DFT results

When Ca2Cu7Zn (P-4m2) is calculated with r2SCAN, the mean Bader charge on calcium atoms is 1.42 e, the mean Bader charge on copper atoms is -0.40 e and the mean Bader charge on zinc atoms is -0.04 e.

When NbCoGa2 (P4/mmm) is calculated with PBEsol+DMFT, the maximum PM-phase persistent d-shell moment is 0.329 μB, the largest instantaneous d-shell magnetic moment is 1.707 μB and the m*/m$_{band}$ is 1.510.

When the Si$_{0.875}$Ge$_{0.0625}$Sn$_{0.0625}$/silicon heterojunction on a (001) Si substrate is calculated with HSE06+SOC, the conduction band offset ΔE$_c$ (positive if lower in Si$_{0.875}$Ge$_{0.0625}$Sn$_{0.0625}$) is 0.002 eV, the valence band offset ΔE$_v$ (positive if lower in Si) is 0.299 eV, the calculated E$_g$(Si$_{0.875}$Ge$_{0.0625}$Sn$_{0.0625}$) is 0.822 eV and the calculated E$_g$(Si) is 1.123 eV.

When Ca3GaAlGe2 (Imm2) is calculated with r2SCAN, the EFG tensor eigenvalue V$_{zz}$ for Ga is -3.71 ×10²¹ V/m², the EFG asymmetry (Ga) is 0.12, the modulus of the gallium nuclear quadrupole coupling e²Qq/h is 15.3 MHz, the highest nuclear quadrupole resonance frequency of gallium is 7.68 MHz, the EFG tensor eigenvalue V$_{zz}$ for Al is -1.21 ×10²¹ V/m² and the EFG asymmetry (Al) is 0.88.

When hexagonal Ni$_3$In (+3% biaxial strain in the (11-20) plane) is calculated with HISS (remark: doubtful: the cell isn't fully relaxed), the net magnetic moment μ is 0.46 Bohr magnetons per atom.

We ran r2SCAN+rVV10 on CoGaS$_3$ (P$\bar{3}$m1) and found that its mass per unit volume is 4.23 g/cc and its energy of cohesion is 4.04 eV per atom.

We ran evGW@r2SCAN on Ag$_2$CdO$_4$ (I4$_1$/a) and found that its calculated band gap is 2.14 eV.

When Ba$_2$Rh$_2$Ga$_3$ (C2/m) is calculated with r2SCAN, the electronic DOS at the Fermi energy is 0.47 per eV per atom.

When a (110)-oriented MnGa$_2$S$_4$ surface (I$\bar{4}$) is calculated with r2SCAN (remark: may be polar), the specific surface energy is 0.69 J/m².

When La$_3$MgIn (Cmcm) is calculated with r2SCAN, the net magnetic moment μ is 0.00 Bohr magnetons per atom.

We ran r2SCAN on Sr2MgPt2 (Immm) (remark: metallic, and in good metals electrons carry most of the heat) and found that its Pugh's ratio B/G is 2.13, its longitudinal wave speed c$_L$ is 3.61 km s⁻¹, its sound velocity v$_T$ (shear mode) is 1.94 km s⁻¹, its Debye velocity is 2.17 km s⁻¹, its Debye temperature T$_D$ is 222 K and its glass limit of κ$_{lat}$ is 0.49 W/(m·K).

We ran r2SCAN on Ba$_2$Sn$_2$Ge (C2/m) and found that its ρλ along the worst axis is 138 ×10⁻¹⁶ Ω m².

We ran r2SCAN with HSE06's shift on a-Hf$_{0.63}$La$_{0.37}$O$_{1.81}$ (remark: a learned potential made the glass) and found that its calculated optical band gap E$_g$ from the Tauc plot is 5.492 eV and its optical constant n at 633 nm is 2.070.

When the (110) surface of Ag3As2O7 (C2/c) is calculated with r2SCAN, the specific surface energy is 0.42 J/m².

We ran r2SCAN on MgRu$_6$P$_4$ (P$\bar{6}$m2) and found that its shear modulus is 99.9 GPa, its tensile modulus is 264 GPa, its Poisson's ratio ν is 0.32, its mass per unit volume is 8.40 g/cc, its bulk modulus B is 246 GPa and its universal anisotropic index is 0.23.

We ran r2SCAN on RbKTlFeO$_4$ (I$\bar{4}$) (remark: not the ground state) and found that its mean atomic volume is 18.1 A^3/atom.